Computed values

| compound | space group | method | remark | result |
|---|---|---|---|---|
| rhombohedral In1 Mn1 Rh2 | R-3m | HSE06 | - | total spin moment per formula unit 0.00 μB |
| orthorhombic Bi3 Ga1 O6 | Cmc2<sub>1</sub> | r2SCAN+rVV10 | - | total magnetic moment 0.00 μB/formula unit |
| tetragonal As2 Pd2 Sr1 | P4/mmm | r2SCAN | - | net moment 0.00 μB/formula unit |
| orthorhombic Nb1 Rb3 Se2 Te2 | Pnma | r2SCAN+rVV10 | - | magnetic moment 0.00 μB per formula unit |
| orthorhombic Fe2 Ni2 Pd3 Pt1 | Amm2 | LAK | another spin order may be lower | total magnetic moment per formula unit 9.74 μB |
| hexagonal Pd3 Pt4 | P6<sub>3</sub>/m | r2SCAN | - | magnetic moment 0.00 μB/formula unit |
| LiY7Ir16O48 | P31m | r2SCAN | the magnetic order is undecided | net magnetisation 1.99 μB per formula unit |
| γ-Ni<sub>2</sub>SiO<sub>4</sub> | - | r2SCAN+rVV10 | other calculations of this phase find no net moment | total spin moment 4.00 μB per formula unit |